Computed values

Task: estimate the MACE-MPA-0 (machine-learned potential) result for AgInSe2 (R-3m).
Answer: lowest zone-centre optic mode frequency (negative when imaginary) 47.43 cm^-1

Q: What does r2SCAN give for ordered Mg0.4Cd0.6S (R3m)?
A: The lowest zone-centre optic mode frequency (negative when imaginary) is 31.48 cm^-1, the ⟨ε∞⟩ is 4.707, the long-wavelength index of refraction (isotropic average) is 2.170 and the extraordinary minus ordinary refractive index is -0.013.

Q: What does PBEsol give for NiPdSn2 (P21/m)?
A: The lowest zone-centre optic mode frequency (negative when imaginary) is 57.73 cm^-1.

Task: estimate the PBEsol result for TaSiCSn (R3m).
Answer: lowest zone-centre optic mode frequency (negative when imaginary) 48.78 cm^-1

Task: estimate the r2SCAN result for ZnBeSi2As4 (I-4).
Answer: lowest zone-centre optic mode frequency (negative when imaginary) 102.0 cm^-1, directionally averaged lattice thermal conductivity κL at room temperature 38.24 W/m-K, lattice thermal conductivity perpendicular to the c axis at room temperature 38.68 W/m-K, lattice thermal conductivity in the c direction at room temperature 37.37 W/m-K and orientation-averaged phonon thermal conductivity at room temperature for isotopically pure material 40.03 W/m-K

Task: estimate the PBEsol result for NiAl4Ga (P4/mmm) (on the lattice of NiAl4Si).
Answer: lowest zone-centre optic mode frequency (negative when imaginary) 149.5 cm^-1

Task: estimate the r2SCAN result for ordered Cs1.5Rb0.5Te (P-4m2) (+1.5% biaxial strain in the (001) plane, other dimensions held).
Answer: lowest zone-centre optic mode frequency (negative when imaginary) 35.89 cm^-1, ⟨ε∞⟩ 3.242, long-wavelength index of refraction (isotropic average) 1.800 and extraordinary minus ordinary refractive index -0.003

Q: What does r2SCAN give for CaInF6 (Fm-3m)?
A: The lowest zone-centre optic mode frequency (negative when imaginary) is 27.54 cm^-1.